Computed values

With r2SCAN meta-GGA, we obtain for tetragonal Au2 Sb1 Y1 [I4/mmm, No. 139] an elastic shear modulus of 22.0 GPa, an elastic modulus of 61.2 GPa, a Poisson ratio (ν) of 0.39, a density of 11.5 g/cm^3, a bulk modulus of elasticity of 94.9 GPa and a universal anisotropy index (5G_V/G_R + K_V/K_R − 6) of 0.30.

Calculations on cubic Au1 Lu1 Ni4 [F-43m, No. 216] with r2SCAN meta-GGA yield an elastic shear modulus of 79.1 GPa, an elastic modulus of 206 GPa, a Poisson ratio (ν) of 0.30, a density of 12.5 g/cm^3, a bulk modulus of elasticity of 171 GPa and a universal anisotropy index (5G_V/G_R + K_V/K_R − 6) of 0.04.

With r2SCAN meta-GGA, we obtain for tetragonal Au1 C1 Ir1 Y2 [P4/mmm, No. 123] an elastic shear modulus of 62.6 GPa, an elastic modulus of 162 GPa, a Poisson ratio (ν) of 0.29, a density of 10 g/cm^3, a bulk modulus of elasticity of 123 GPa and a universal anisotropy index (5G_V/G_R + K_V/K_R − 6) of 1.9.

With r2SCAN meta-GGA, we obtain for hexagonal B1 Ca1 Mg1 Ni3 [P6/mmm, No. 191] an elastic shear modulus of 53.7 GPa, an elastic modulus of 137 GPa, a Poisson ratio (ν) of 0.28, a density of 5.05 g/cm^3, a bulk modulus of elasticity of 103 GPa and a universal anisotropy index (5G_V/G_R + K_V/K_R − 6) of 0.50.

Calculations on monoclinic Cu9 Ga2 Ir1 Ni2 Pt2 [P2/m, No. 10] with r2SCAN+rVV10 yield an elastic shear modulus of 66 GPa and an elastic modulus of 177 GPa.

Calculations on delafossite silver nickelate [R-3m, No. 166] with r2SCAN+U yield an elastic shear modulus of 35.6 GPa, an elastic modulus of 99.2 GPa, a Poisson ratio (ν) of 0.39, a density of 7.18 g/cm^3, a bulk modulus of elasticity of 147 GPa and a universal anisotropy index (5G_V/G_R + K_V/K_R − 6) of 6.4.

With r2SCAN meta-GGA, we obtain for trigonal Ge2 Mg1 Ni2 Y1 [P-3m1, No. 164] an elastic shear modulus of 60.9 GPa, an elastic modulus of 155 GPa, a Poisson ratio (ν) of 0.27, a density of 6.38 g/cm^3, a bulk modulus of elasticity of 110 GPa and a universal anisotropy index (5G_V/G_R + K_V/K_R − 6) of 0.64.

Calculations on tetragonal Ag2 Au1 Y2 [I4/mmm, No. 139] with r2SCAN meta-GGA yield an elastic shear modulus of 30.9 GPa, an elastic modulus of 83.0 GPa, a Poisson ratio (ν) of 0.34, a density of 8.93 g/cm^3, a bulk modulus of elasticity of 87.7 GPa and a universal anisotropy index (5G_V/G_R + K_V/K_R − 6) of 0.70.

Calculations on monoclinic Mo4 Ru1 [C2/m, No. 12] with r2SCAN meta-GGA yield an elastic shear modulus of 113 GPa, an elastic modulus of 299 GPa, a Poisson ratio (ν) of 0.32, a density of 10.6 g/cm^3, a bulk modulus of elasticity of 276 GPa and a universal anisotropy index (5G_V/G_R + K_V/K_R − 6) of 0.44.

Calculations on Li8N2Se [I41md] with r2SCAN meta-GGA yield an elastic shear modulus of 38.2 GPa, an elastic modulus of 92.3 GPa, a Poisson ratio (ν) of 0.21, a density of 2.21 g/cm^3, a bulk modulus of elasticity of 52.8 GPa and a universal anisotropy index (5G_V/G_R + K_V/K_R − 6) of 0.07.

Calculations on cubic ytterbium oxide with r2SCAN meta-GGA yield an elastic shear modulus of 69.0 GPa, an elastic modulus of 180 GPa, a Poisson ratio (ν) of 0.31, a density of 9.29 g/cm^3, a bulk modulus of elasticity of 156 GPa and a universal anisotropy index (5G_V/G_R + K_V/K_R − 6) of 0.08. As measured, Yb2O3 (Ia-3) has a shear modulus of 76 GPa (cubic), a Young's modulus of 190 GPa (ceramic), a Poisson's ratio of 0.284 (293 K), a density of 9.215 g/cm³ and a bulk modulus of 143.5 GPa (Mn2O3 type, polycrystal, 298 K, isothermal, resonance).

With r2SCAN meta-GGA, we obtain for rhombohedral Cu3 Ni5 [R-3m, No. 166] an elastic shear modulus of 83.8 GPa, an elastic modulus of 220 GPa, a Poisson ratio (ν) of 0.32, a density of 9.31 g/cm^3, a bulk modulus of elasticity of 200 GPa and a universal anisotropy index (5G_V/G_R + K_V/K_R − 6) of 1.4.

Calculations on monoclinic Al4 O15 Sr6 Y2 [C2, No. 5] with r2SCAN meta-GGA yield an elastic shear modulus of 58.9 GPa, an elastic modulus of 148 GPa, a Poisson ratio (ν) of 0.26, a density of 4.50 g/cm^3, a bulk modulus of elasticity of 102 GPa and a universal anisotropy index (5G_V/G_R + K_V/K_R − 6) of 0.11.

With r2SCAN meta-GGA, we obtain for rhombohedral Cu2 Si1 Zn1 [R-3m, No. 166] an elastic shear modulus of 41.4 GPa, an elastic modulus of 113 GPa, a Poisson ratio (ν) of 0.36, a density of 7.38 g/cm^3, a bulk modulus of elasticity of 132 GPa and a universal anisotropy index (5G_V/G_R + K_V/K_R − 6) of 1.6.

Calculations on tetragonal Pd1 Rh3 [P4/mmm, No. 123] with r2SCAN meta-GGA yield an elastic shear modulus of 121 GPa and an elastic modulus of 314 GPa.

With r2SCAN meta-GGA, we obtain for monoclinic Ca2 N6 Si2 Sr3 [C2/c, No. 15] an elastic shear modulus of 49.8 GPa, an elastic modulus of 128 GPa, a Poisson ratio (ν) of 0.28, a density of 3.96 g/cm^3, a bulk modulus of elasticity of 95.1 GPa and a universal anisotropy index (5G_V/G_R + K_V/K_R − 6) of 0.47.

With r2SCAN meta-GGA, we obtain for orthorhombic As1 Dy1 Pd1 [Pnma, No. 62] an elastic shear modulus of 55.9 GPa, an elastic modulus of 145 GPa, a Poisson ratio (ν) of 0.29, a density of 9.97 g/cm^3, a bulk modulus of elasticity of 116 GPa and a universal anisotropy index (5G_V/G_R + K_V/K_R − 6) of 0.13.

With r2SCAN meta-GGA, we obtain for orthorhombic Bi2 Ti1 [Fddd, No. 70] an elastic shear modulus of 39 GPa and an elastic modulus of 100 GPa.

Calculations on hexagonal In1 Sc1 Zr6 [P-6m2, No. 187] with r2SCAN meta-GGA yield an elastic shear modulus of 44.1 GPa, an elastic modulus of 114 GPa, a Poisson ratio (ν) of 0.29, a density of 6.37 g/cm^3, a bulk modulus of elasticity of 90.4 GPa and a universal anisotropy index (5G_V/G_R + K_V/K_R − 6) of 0.06.

With r2SCAN meta-GGA, we obtain for triclinic Al13 Mn2 [P-1, No. 2] an elastic shear modulus of 43.6 GPa, an elastic modulus of 112 GPa, a Poisson ratio (ν) of 0.28, a density of 3.27 g/cm^3, a bulk modulus of elasticity of 85.5 GPa and a universal anisotropy index (5G_V/G_R + K_V/K_R − 6) of 1.3.

Calculations on rhombohedral Al5 Co3 O12 [R3, No. 146] with r2SCAN meta-GGA yield an elastic shear modulus of 165 GPa and an elastic modulus of 408 GPa.

With r2SCAN meta-GGA, we obtain for orthorhombic Al1 Rh2 Sc2 [Immm, No. 71] an elastic shear modulus of 38.9 GPa, an elastic modulus of 106 GPa, a Poisson ratio (ν) of 0.37, a density of 6.12 g/cm^3, a bulk modulus of elasticity of 131 GPa and a universal anisotropy index (5G_V/G_R + K_V/K_R − 6) of 1.9.

Calculations on hexagonal Bi1 La1 Pd1 [P63mc, No. 186] with r2SCAN meta-GGA yield an elastic shear modulus of 28 GPa and an elastic modulus of 76 GPa. In the lab, Bi1 La1 Pd1 (half-Heusler, F-43m) shows a Young's modulus of 83 GPa (polycrystal, PEM).

With r2SCAN meta-GGA, we obtain for Ti2SiAs3 [P-4m2] an elastic shear modulus of 74.7 GPa, an elastic modulus of 187 GPa, a Poisson ratio (ν) of 0.25, a density of 5.98 g/cm^3, a bulk modulus of elasticity of 127 GPa and a universal anisotropy index (5G_V/G_R + K_V/K_R − 6) of 0.83.